{"formula": "L12 CrPt3", "sg": "Pm-3m, cubic", "xc": "BLYP", "magnetic moment per formula unit [μB]": 2.74}